Simulation summary

Crystal	Symmetry	Theory	Result
tetragonal NbNi<sub>2</sub>V	P4/mmm, tetragonal	r²SCAN	field gradient Vzz (Nb) -3.21 ×10²¹ V/m²; field gradient's asymmetry (Nb) 0.00; quadrupole coupling size (Nb) 24.8 MHz; highest NQR line (Nb) 4.14 MHz; field gradient Vzz (V) 0.67 ×10²¹ V/m²; field gradient's asymmetry (V) 0.00
YHfCo2Zn	Imm2	r²SCAN	field gradient Vzz (Co) -1.13 ×10²¹ V/m²; field gradient's asymmetry (Co) 0.44; quadrupole coupling size (Co) 11.5 MHz; highest NQR line (Co) 2.42 MHz; field gradient Vzz (Zn) 7.68 ×10²¹ V/m²; field gradient's asymmetry (Zn) 0.73
hexagonal N<sub>2</sub>SbSnZr<sub>4</sub>	P-6m2, hexagonal	r²SCAN	field gradient Vzz (N) -0.26 ×10²¹ V/m²; field gradient's asymmetry (N) 0.00; quadrupole coupling size (N) 0.127 MHz; highest NQR line (N) 0.095 MHz
tetragonal GaLaNiRhSn	P4/nmm, tetragonal	r²SCAN	field gradient Vzz (Sn) -4.30 ×10²¹ V/m²; field gradient's asymmetry (Sn) 0.00
TiPN3	P-1	r²SCAN	field gradient Vzz (Ti) 4.86 ×10²¹ V/m²; field gradient's asymmetry (Ti) 0.77; quadrupole coupling size (Ti) 29.0 MHz; highest NQR line (Ti) 5.82 MHz; field gradient Vzz (P) -2.99 ×10²¹ V/m²; field gradient's asymmetry (P) 0.82
Cs3BP2	C2/c	r2SCAN+rVV10	field gradient Vzz (B) -2.90 ×10²¹ V/m²; field gradient's asymmetry (B) 0.01; quadrupole coupling size (B) 2.84 MHz; highest NQR line (B) 1.42 MHz; field gradient Vzz (P) -2.32 ×10²¹ V/m²; field gradient's asymmetry (P) 0.32
tetragonal Ge<sub>2</sub>PdSnSr	I4mm, tetragonal	r²SCAN	field gradient Vzz (Sr) 0.88 ×10²¹ V/m²; field gradient's asymmetry (Sr) 0.00; quadrupole coupling size (Sr) 6.46 MHz; highest NQR line (Sr) 1.08 MHz; field gradient Vzz (Pd) -0.85 ×10²¹ V/m²; field gradient's asymmetry (Pd) 0.00
orthorhombic GaIn<sub>2</sub>La<sub>5</sub>	Pbam, orthorhombic	r²SCAN	field gradient Vzz (In) 5.54 ×10²¹ V/m²; field gradient's asymmetry (In) 0.44; quadrupole coupling size (In) 103 MHz; highest NQR line (In) 17.0 MHz; field gradient Vzz (Ga) 3.20 ×10²¹ V/m²; field gradient's asymmetry (Ga) 0.34
Sc4O	Cmce	r²SCAN	field gradient Vzz (O) -0.47 ×10²¹ V/m²; field gradient's asymmetry (O) 0.27; quadrupole coupling size (O) 0.291 MHz; highest NQR line (O) 0.086 MHz
tetragonal CuF<sub>6</sub>FeMg	P4<sub>2</sub>nm, tetragonal	r2SCAN+U	field gradient Vzz (Cu) 23.7 ×10²¹ V/m²; field gradient's asymmetry (Cu) 0.23; quadrupole coupling size (Cu) 126 MHz; highest NQR line (Cu) 63.7 MHz; field gradient Vzz (Mg) -1.26 ×10²¹ V/m²; field gradient's asymmetry (Mg) 0.74
triclinic AlO<sub>8</sub>Si<sub>3</sub>Tl	P-1, triclinic	r²SCAN	field gradient Vzz (Tl) -6.64 ×10²¹ V/m²; field gradient's asymmetry (Tl) 0.87; field gradient Vzz (Al) -0.74 ×10²¹ V/m²; field gradient's asymmetry (Al) 0.66; quadrupole coupling size (Al) 2.62 MHz; highest NQR line (Al) 0.733 MHz
tetragonal Cl<sub>7</sub>Cs<sub>3</sub>Ta	P4/mbm, tetragonal	r2SCAN+rVV10	field gradient Vzz (Ta) 29.4 ×10²¹ V/m²; field gradient's asymmetry (Ta) 0.06; quadrupole coupling size (Ta) 2253 MHz; highest NQR line (Ta) 483 MHz
orthorhombic RhY<sub>2</sub>	Pnma, orthorhombic	r²SCAN	field gradient Vzz (Rh) 5.81 ×10²¹ V/m²; field gradient's asymmetry (Rh) 0.51
monoclinic Br<sub>6</sub>CsMn<sub>2</sub>Na	C2/c, monoclinic	r2SCAN+U+rVV10	field gradient Vzz (Cs) 3.79 ×10²¹ V/m²; field gradient's asymmetry (Cs) 0.63; quadrupole coupling size (Cs) 0.314 MHz; highest NQR line (Cs) 0.065 MHz; field gradient Vzz (Na) 0.23 ×10²¹ V/m²; field gradient's asymmetry (Na) 0.84
rhombohedral Au<sub>4</sub>CuGa<sub>2</sub>	R-3m, rhombohedral	r²SCAN	field gradient Vzz (Ga) 0.04 ×10²¹ V/m²; field gradient's asymmetry (Ga) 0.00; quadrupole coupling size (Ga) 0.170 MHz; highest NQR line (Ga) 0.085 MHz
tetragonal AlGa<sub>5</sub>Sn	P4/mmm, tetragonal	r²SCAN	field gradient Vzz (Al) -0.44 ×10²¹ V/m²; field gradient's asymmetry (Al) 0.00; quadrupole coupling size (Al) 1.56 MHz; highest NQR line (Al) 0.469 MHz; field gradient Vzz (Sn) -1.98 ×10²¹ V/m²; field gradient's asymmetry (Sn) 0.00
orthorhombic K<sub>2</sub>LiSe<sub>4</sub>V	Fddd, orthorhombic	r2SCAN+rVV10	field gradient Vzz (Se) 3.44 ×10²¹ V/m²; field gradient's asymmetry (Se) 0.36
LuAl3C3	P63/mmc	r²SCAN	field gradient Vzz (Lu) -2.49 ×10²¹ V/m²; field gradient's asymmetry (Lu) 0.00; quadrupole coupling size (Lu) 210 MHz; highest NQR line (Lu) 45.0 MHz
orthorhombic B<sub>4</sub>Ir<sub>2</sub>La<sub>2</sub>Rh<sub>3</sub>	Fmmm, orthorhombic	r²SCAN	field gradient Vzz (La) -20.9 ×10²¹ V/m²; field gradient's asymmetry (La) 0.82; quadrupole coupling size (La) 104 MHz; highest NQR line (La) 20.7 MHz; field gradient Vzz (B) 0.44 ×10²¹ V/m²; field gradient's asymmetry (B) 0.46
rhombohedral BMg	R-3m, rhombohedral	r²SCAN	field gradient Vzz (Mg) -0.40 ×10²¹ V/m²; field gradient's asymmetry (Mg) 0.00; quadrupole coupling size (Mg) 1.93 MHz; highest NQR line (Mg) 0.580 MHz; field gradient Vzz (B) 1.69 ×10²¹ V/m²; field gradient's asymmetry (B) 0.00
tetragonal LaRh<sub>2</sub>SbSn	P4/nmm, tetragonal	r²SCAN	field gradient Vzz (La) 4.08 ×10²¹ V/m²; field gradient's asymmetry (La) 0.00; quadrupole coupling size (La) 20.3 MHz; highest NQR line (La) 4.35 MHz; field gradient Vzz (Sn) -10.1 ×10²¹ V/m²; field gradient's asymmetry (Sn) 0.00
monoclinic Cu<sub>2</sub>Na<sub>2</sub>S<sub>8</sub>Zr<sub>3</sub>	C2/m, monoclinic	r²SCAN	field gradient Vzz (Na) -0.053 ×10²¹ V/m²; field gradient's asymmetry (Na) 0.99; quadrupole coupling size (Na) 0.133 MHz; highest NQR line (Na) 0.077 MHz; field gradient Vzz (Cu) -0.71 ×10²¹ V/m²; field gradient's asymmetry (Cu) 0.76
Mn2N	C2/m	r²SCAN	field gradient Vzz (Mn) 1.64 ×10²¹ V/m²; field gradient's asymmetry (Mn) 0.97; quadrupole coupling size (Mn) 13.1 MHz; highest NQR line (Mn) 3.48 MHz; field gradient Vzz (N) 0.83 ×10²¹ V/m²; field gradient's asymmetry (N) 0.67
trigonal CMo<sub>2</sub>	P-31m, trigonal	r²SCAN	field gradient Vzz (Mo) -6.60 ×10²¹ V/m²; field gradient's asymmetry (Mo) 0.49; quadrupole coupling size (Mo) 3.51 MHz; highest NQR line (Mo) 1.01 MHz
trigonal Cl<sub>6</sub>KRbRu	P312, trigonal	r2SCAN+rVV10	field gradient Vzz (Cl) 18.8 ×10²¹ V/m²; field gradient's asymmetry (Cl) 0.24; quadrupole coupling size (Cl) 37.1 MHz; highest NQR line (Cl) 18.7 MHz
trigonal Ag<sub>3</sub>AuPd<sub>2</sub>	P-3m1, trigonal	r²SCAN	field gradient Vzz (Ag) 2.45 ×10²¹ V/m²; field gradient's asymmetry (Ag) 0.34
monoclinic As<sub>2</sub>FeLiO<sub>7</sub>	C2, monoclinic	r2SCAN+U	field gradient Vzz (As) 12.2 ×10²¹ V/m²; field gradient's asymmetry (As) 0.20; quadrupole coupling size (As) 91.4 MHz; highest NQR line (As) 46.0 MHz
trigonal HNi<sub>2</sub>	P-3m1, trigonal	r²SCAN	field gradient Vzz (Ni) -2.09 ×10²¹ V/m²; field gradient's asymmetry (Ni) 0.00; quadrupole coupling size (Ni) 8.17 MHz; highest NQR line (Ni) 4.09 MHz; field gradient Vzz (H) 0.02 ×10²¹ V/m²
Cs4PdAs2S8	P-1	r2SCAN+rVV10	field gradient Vzz (As) 6.15 ×10²¹ V/m²; field gradient's asymmetry (As) 0.87; quadrupole coupling size (As) 46.2 MHz; highest NQR line (As) 25.9 MHz
hexagonal AuHf<sub>3</sub>Sb<sub>2</sub>Zr<sub>3</sub>	P-62m, hexagonal	r²SCAN	field gradient Vzz (Hf) 9.24 ×10²¹ V/m²; quadrupole coupling size (Hf) 753 MHz; highest NQR line (Hf) 160 MHz; field gradient Vzz (Zr) -6.28 ×10²¹ V/m²; field gradient's asymmetry (Zr) 0.87
rhombohedral Cs<sub>3</sub>H<sub>18</sub>N<sub>9</sub>Y<sub>2</sub>	R-3c, rhombohedral	r²SCAN	field gradient Vzz (Cs) -8.33 ×10²¹ V/m²; field gradient's asymmetry (Cs) 0.87; quadrupole coupling size (Cs) 0.691 MHz; highest NQR line (Cs) 0.136 MHz; field gradient Vzz (Y) 1.16 ×10²¹ V/m²; field gradient's asymmetry (Y) 0.00
hexagonal In<sub>2</sub>RuZr<sub>6</sub>	P-62m, hexagonal	r²SCAN	field gradient Vzz (Ru) 16.2 ×10²¹ V/m²; field gradient's asymmetry (Ru) 0.00; quadrupole coupling size (Ru) 180 MHz; highest NQR line (Ru) 54.1 MHz; field gradient Vzz (In) 16.9 ×10²¹ V/m²; field gradient's asymmetry (In) 0.00